Calculated properties

Calculations on In6Si5 (#167) with HSE06 yield a V/N of 24 A^3/atom.